crystal & symmetry & functional & remark & result \\
\hline
SeTa$_{2}$ & P4/nmm, no. 129 & r2SCAN+D3(BJ) & - & unit-cell volume (6 atoms) 112.1 Å³; volume per atom 18.68 Å³ \\
CuMn$_{4}$Pd$_{3}$ & P4/mmm, no. 123 & HISS & not the ground state & cell volume V (8 atoms) 124.4 Å³; volume per atom 15.54 Å³ \\
BCd$_{2}$Cl$_{2}$O$_{3}$Rb & R32, no. 155 & r2SCAN+D4 & - & volume of the conventional unit cell (hexagonal axes, Z = 3) 678.4 Å³ \\
C$_{2}$MoSi & R3m, no. 160 & PET-OMat-S (machine-learned potential) & - & volume of the conventional unit cell (hexagonal axes) 139.5 Å³; number of formula units Z 3; volume per atom 11.63 Å³ \\
NiSi$_{2}$Y$_{2}$ & Amm2, no. 38 & r²SCAN & - & cell volume 394.4 Å³; number of atoms in the cell 20 \\
Mo$_{6}$S$_{2}$Se$_{6}$Th & R-3, no. 148 & r2SCAN+rVV10 & - & unit cell volume (hexagonal axes, 45 atoms) 897.8 Å³; volume per atom 19.95 Å³ \\
RuTi$_{7}$ & I4/mmm, no. 139 & GGA-PBEsol & - & unit-cell volume 253.4 Å³; number of formula units Z 2; volume per atom 15.83 Å³ \\
Ba$_{3}$O$_{4}$Sr & Pm-3m, no. 221 & GGA-PBEsol & - & unit cell volume 158.5 Å³; number of formula units Z 1 \\
Hg$_{4}$MgSTe$_{4}$ & Imm2, no. 44 & SOGGA & - & cell volume V 632.7 Å³; number of formula units Z 2 \\
I$_{2}$O$_{6}$Pd & Pbca, no. 61 & vdW-DF2 & - & volume of the unit cell 590.8 Å³; number of formula units Z 4; volume per atom 16.41 Å³ \\
Zn4STe3 & Cm & GGA-PBEsol & - & cell volume (16 atoms) 411.3 Å³ \\
Fe$_{2}$GaY$_{6}$ & Immm, no. 71 & r²SCAN & - & cell volume V 918.0 Å³; number of atoms in the cell 36 \\
Ba$_{5}$Mg & P4/mmm, no. 123 & r²SCAN & - & volume of the conventional unit cell 353.9 Å³; number of formula units Z 1 \\
GaIn$_{4}$Sb$_{5}$ & Imm2, no. 44 & MACE-MPA-0+D3(BJ) (machine-learned potential) & - & unit cell volume 668.9 Å³; number of formula units Z 2 \\
AgAlSnTe4 & I-4 & r²SCAN & - & cell volume (14 atoms) 475.6 Å³ \\
AgZnGaS3 & Cm & PET-OMAD-S (machine-learned potential) & - & cell volume V 244.7 Å³; number of formula units Z 2 \\